Formula & Space group & Case & Theory & Remark & Result \\
\hline
barium tantalum vanadium oxide (Ba$_{4}$Ta$_{3}$VO$_{12}$) & Im-3m, No. 229 & - & HSE06 & - & calculated electronic band gap 0.0 eV \\
lanthanum cobalt nitride (La$_{2}$CoN$_{2}$) & I4/mmm, No. 139 & double counting: following, bands: r2scan, kelvin: 600 & r2SCAN+DMFT at 600 K & - & relative DMFT spectral weight of the magnetic ions at the poorer gap edge (taken as 0 for no gap or a gap set by a wide band) 0.00 % \\
zinc-blende InP & F-43m & N on P's site next to Si on In's site & HSE06 & - & magnetic moment (q = +1) 0 μ_B \\
strontium nickel palladium arsenide (SrNiPdAs$_{2}$) & I4/mmm, No. 139 & - & r2SCAN & - & ρλ product along the least favorable axis 58.2 ×10⁻¹⁶ Ω m² \\
YNbN2 & P63/mmc & - & r2SCAN & - & Y c-axis RMS displacement at 298 K 0.058 Å; √⟨u_⊥c²⟩ of Y at 298 K 0.050 Å; Nb c-axis RMS displacement at 298 K 0.042 Å; √⟨u_⊥c²⟩ of Nb at 298 K 0.046 Å; N c-axis RMS displacement at 298 K 0.057 Å; √⟨u_⊥c²⟩ of N at 298 K 0.060 Å \\
Pd-Au-In compound Pd$_{6}$AuIn & P-6m2, No. 187 & - & r2SCAN & - & real part of the relative permittivity at 633 nm -8.4; imaginary part of the relative permittivity at 633 nm 17 \\
glassy In$_{2}$O$_{3}$–ZnO–SnO$_{2}$–Ga$_{2}$O$_{3}$ (18.8 mol% In$_{2}$O$_{3}$, 37.7 mol% ZnO, 32.5 mol% SnO$_{2}$, 11 mol% Ga$_{2}$O$_{3}$) & - & - & r2SCAN & a learned potential made the glass & zero-frequency dielectric constant 14.799 \\
strontium tungsten oxide (Sr$_{2}$WO$_{5}$) & Pnma, No. 62 & (100) facet, terminated by 2 O over Sr (out of SrW), O, W (out of SrW) and O & r2SCAN & - & filled surface-state position with respect to the VB maximum 0.14 eV; mean in-plane tensile surface stress 0.2 N/m \\
copper antimonide (Cu$_{5}$Sb$_{2}$) & Ibam, No. 72 & - & r2SCAN & - & average Cu Bader charge 0.04 e; average Sb Bader charge -0.09 e \\
Cl$_{2}$NpO$_{2}$ & Pnma, No. 62 & - & r2SCAN & - & net magnetic moment μ 0.0 μB/atom \\
Bi$_{5}$BrO$_{7}$ & Cmce, No. 64 & - & r2SCAN shifted to the HSE06 gap + SOC & - & index of refraction for a-polarized light (589 nm) 2.40; refractive index n$_{b}$ at 589 nm 2.42; RI at 589 nm (along c) 2.38 \\
beta-rhenium tetrachloride & P2/c, No. 13 & at 300 K & r2SCAN+rVV10 & - & grain-interior phonon thermal conductivity parallel to a at 100 nm grain size 1.6 W/m-K; intragranular κ$_{lat}$ along the b axis (grain size 100 nm) 0.40 W/m-K; κ$_{L}$ along c in a single 100 nm grain 0.49 W/m-K \\
thulium nickel boride (Tm$_{3}$Ni$_{13}$B$_{2}$) & P6/mmm, No. 191 & - & r2SCAN & - & Tm 5d contribution to N(E$_{F}$) in states per eV per Tm atom 0.24; Ni 3d contribution to N(E$_{F}$) in states per eV per Ni atom 0.50; B 2p contribution to N(E$_{F}$) in states per eV per B atom 0.17 \\
Pt-Al compound PtAl$_{7}$ & P2/m, No. 10 & - & EAM (force field) & - & bulk modulus K 87 GPa \\
NZP-type O$_{24}$P$_{6}$SrZr$_{4}$ & - & Sr monovacancy & r2SCAN with HSE06 band edges & further charges may be stable & ZPL energy for electron capture by the -1 charge state 4.56 eV; Franck–Condon shift for electron capture at charge -1 1.53 eV; mean energy of the phonons coupled to electron capture by a center of charge -1 80 meV; lower limit on the Huang–Rhys factor for electron capture by a center of charge -1 19.1; classical CC-diagram barrier to nonradiative electron trapping by a defect of charge -1 1.49 eV; emission peak energy for radiative electron capture in charge state -1 3.02 eV \\
GeTe$_{6}$Ti & C2/m, No. 12 & pair of Ge_Ti and Ti_Ge antisite defects, charge: 0 & r2SCAN+rVV10 & - & formation energy of a pair of neighbouring anti-site defects 0.98 eV \\
Sc(0001)/ML SnS$_{2}$ contact & - & - & r2SCAN+rVV10 & the sheet didn't stay whole & unrelaxed work of separation W$_{sep}$ 9.67 J m⁻²; interfacial spacing 1.30 Å; work function Φ of the contact 3.67 eV; vacuum-level shift ΔE$_{vac}$ upon sheet adsorption 2.33 eV \\
calcium scandate (CaSc$_{2}$O$_{4}$) & Pnma, No. 62 & - & r2SCAN & - & conduction-band density-of-states effective mass 1.1 m₀; effective DOS N$_{c}$ (T = 300 K) 3e+19 per cm³; splitting between the lowest and second-lowest conduction bands 0.20 eV; m$_{h}$ 2.2 m₀; valence-band density-of-states effective mass 2.8 m₀; effective valence band density of states (300 K) 1.2e+20 per cm³ \\
Cl$_{2}$GdLaO$_{2}$ & P4mm, No. 99 & - & r2SCAN shifted to the HSE06 gap & - & long-wavelength refractive index 1.97; ion-clamped dielectric constant 3.89; n at 589 nm 2.00; long-wavelength Δn 0.034; Δn at 589 nm 0.036; ν$_{d}$ 45 \\
scandium sesquisulfide (Sc$_{2}$S$_{3}$) & C2/m, No. 12 & substitutional Mn impurity at the Sc site, site 2a at 0 0 0 & HSE06 & - & (0/-) thermodynamic transition level above the valence band edge 1.12 eV; (0/-) thermodynamic transition level below the conduction band edge 0.80 eV \\
Sc3NiPt2In3 & P-62m & - & r2SCAN & - & stiffness coefficient c$_{11}$ 188 GPa; stiffness coefficient c$_{12}$ 93.4 GPa; stiffness coefficient c$_{13}$ 97.6 GPa; stiffness coefficient c$_{33}$ 127 GPa; stiffness coefficient c$_{44}$ 60.6 GPa \\
glassy La$_{2}$O$_{3}$–TiO$_{2}$–SiO$_{2}$ (24.2 mol% La$_{2}$O$_{3}$, 46 mol% TiO$_{2}$, 29.8 mol% SiO$_{2}$) & - & - & r2SCAN+rVV10 & a learned potential made the glass & 300 K min. thermal conductivity (Cahill-Pohl) 0.92 W/m-K; high-temperature minimum thermal conductivity (Cahill model) 1.0 W/m-K; v$_{L}$ 5.20 km/s; transverse sound velocity 2.70 km/s \\
BS$_{3}$Sc & C2/m, No. 12 & - & HSE06 & - & calculated electronic band gap 2.0 eV \\
La2Rh4Sn3As & P-4m2 & - & r2SCAN & - & CIELAB lightness L* 74; color coordinate a* -2; CIELAB b* 5; C* (CIELAB color) 5 \\